Computed values

r2SCAN + spin-orbit coupling predicts that Sr3SbAs (P2_1/c) has a valence spin splitting of 0.00 meV, a valence spin splitting coefficient α of 0.00 eV Å, a conduction spin splitting of 0.00 meV and a conduction spin splitting coefficient α of 0.00 eV Å.
r2SCAN + spin-orbit coupling gives sodalite-type Li4Be3(PO4)3Cl a valence spin splitting of 0.00 meV and a conduction spin splitting of 0.00 meV.
r2SCAN + spin-orbit coupling gives Ca3Rh2Ge3O12 garnet a valence spin splitting of 0.00 meV, a valence spin splitting coefficient α of 0.00 eV Å, a conduction spin splitting of 0.00 meV and a conduction spin splitting coefficient α of 0.00 eV Å.
r2SCAN + spin-orbit coupling predicts that BaLa2F8 (barium lanthanum fluoride) (P4/mmm) has a valence spin splitting of 0.00 meV, a valence spin splitting coefficient α of 0.00 eV Å, a conduction spin splitting of 0.00 meV and a conduction spin splitting coefficient α of 0.00 eV Å.
r2SCAN + spin-orbit coupling predicts that AlPoCl (Pnnm) has a valence spin splitting of 0.00 meV, a valence spin splitting coefficient α of 0.00 eV Å, a conduction spin splitting of 0.00 meV and a conduction spin splitting coefficient α of 0.00 eV Å.
r2SCAN + spin-orbit coupling gives CaSn3Cl8 (calcium tin chloride) (R-3m) a valence spin splitting of 0.00 meV, a valence spin splitting coefficient α of 0.00 eV Å, a conduction spin splitting of 0.00 meV and a conduction spin splitting coefficient α of 0.00 eV Å.
r2SCAN + spin-orbit coupling predicts that C10H12I2N2 (P-1) has a valence spin splitting of 0.00 meV, a valence spin splitting coefficient α of 0.00 eV Å, a conduction spin splitting of 0.00 meV and a conduction spin splitting coefficient α of 0.00 eV Å.
r2SCAN + spin-orbit coupling gives Sr3B6O11(OH)2 (P-1) a valence spin splitting of 0.00 meV, a valence spin splitting coefficient α of 0.00 eV Å, a conduction spin splitting of 0.00 meV and a conduction spin splitting coefficient α of 0.00 eV Å.
r2SCAN + spin-orbit coupling predicts that Ti2Pt2SnSi (titanium platinum tin silicide) (Pm) has a valence spin splitting of 0.00 meV, a conduction spin splitting of 0.00 meV and a conduction spin splitting coefficient α of 0.05 eV Å.
r2SCAN + spin-orbit coupling predicts that K2CeMgSe4 (potassium cerium magnesium selenide) (P2/m) has a valence spin splitting of 0.00 meV, a valence spin splitting coefficient α of 0.00 eV Å, a conduction spin splitting of 0.00 meV and a conduction spin splitting coefficient α of 0.00 eV Å.
r2SCAN + spin-orbit coupling predicts that Lu2Te5O13 (P-1) has a valence spin splitting of 0.00 meV, a valence spin splitting coefficient α of 0.00 eV Å, a conduction spin splitting of 0.00 meV and a conduction spin splitting coefficient α of 0.00 eV Å.
r2SCAN + spin-orbit coupling gives ordered Mg0.25Cd0.75O (P-43m) a valence spin splitting of 6 meV, a valence spin splitting coefficient α of 0.11 eV Å and a conduction spin splitting of 0.00 meV.
r2SCAN + spin-orbit coupling predicts that Sc4Ti3O12 (scandium titanium oxide) (P-1) has a valence spin splitting of 0.00 meV, a valence spin splitting coefficient α of 0.00 eV Å, a conduction spin splitting of 0.00 meV and a conduction spin splitting coefficient α of 0.00 eV Å.
r2SCAN + spin-orbit coupling predicts that K2CeAu2Se4 (C2/m) has a valence spin splitting of 0.00 meV, a valence spin splitting coefficient α of 0.00 eV Å, a conduction spin splitting of 0.00 meV and a conduction spin splitting coefficient α of 0.00 eV Å.
r2SCAN + spin-orbit coupling gives Zr2O(AsO4)2 (Cmce) a valence spin splitting of 0.00 meV, a valence spin splitting coefficient α of 0.00 eV Å, a conduction spin splitting of 0.00 meV and a conduction spin splitting coefficient α of 0.00 eV Å.
r2SCAN + spin-orbit coupling predicts that BiNbO4 (bismuth niobium oxide) (C2/c) has a valence spin splitting of 0.00 meV, a valence spin splitting coefficient α of 0.00 eV Å, a conduction spin splitting of 0.00 meV and a conduction spin splitting coefficient α of 0.00 eV Å.
r2SCAN + spin-orbit coupling gives Cs4Rb3NaCl8 (cesium rubidium sodium chloride) (R-3m) a valence spin splitting of 0.00 meV, a valence spin splitting coefficient α of 0.00 eV Å, a conduction spin splitting of 0.00 meV and a conduction spin splitting coefficient α of 0.00 eV Å.
r2SCAN + spin-orbit coupling gives LiGaHfBr6 (lithium gallium hafnium bromide) (P-31c) a valence spin splitting of 0.00 meV, a valence spin splitting coefficient α of 0.00 eV Å, a conduction spin splitting of 0.00 meV and a conduction spin splitting coefficient α of 0.00 eV Å.
r2SCAN + spin-orbit coupling predicts that BiInTa2O8 (bismuth indium tantalum oxide) (P-1) has a valence spin splitting of 0.00 meV, a valence spin splitting coefficient α of 0.00 eV Å, a conduction spin splitting of 0.00 meV and a conduction spin splitting coefficient α of 0.00 eV Å.
r2SCAN + spin-orbit coupling predicts that Rb2ThBr5Cl (I4mm) has a valence spin splitting of 11 meV, a valence spin splitting coefficient α of 0.17 eV Å and a conduction spin splitting of 0.00 meV.
r2SCAN + spin-orbit coupling predicts that NaHgGaF6 (P-31c) has a valence spin splitting of 0.00 meV, a valence spin splitting coefficient α of 0.00 eV Å, a conduction spin splitting of 0.00 meV and a conduction spin splitting coefficient α of 0.00 eV Å.
r2SCAN + spin-orbit coupling predicts that TlPbInCl6 (thallium lead indium chloride) (P312) has a valence spin splitting of 0.00 meV, a valence spin splitting coefficient α of 0.06 eV Å and a conduction spin splitting of 200 meV.
r2SCAN + spin-orbit coupling predicts that CdSbO2Cl (P2_1/m) has a valence spin splitting of 0.00 meV, a valence spin splitting coefficient α of 0.00 eV Å, a conduction spin splitting of 0.00 meV and a conduction spin splitting coefficient α of 0.00 eV Å.
r2SCAN + spin-orbit coupling gives Lu3BiSn4O14 (lutetium bismuth tin oxide) (R-3m) a valence spin splitting of 0.00 meV, a valence spin splitting coefficient α of 0.00 eV Å, a conduction spin splitting of 0.00 meV and a conduction spin splitting coefficient α of 0.00 eV Å.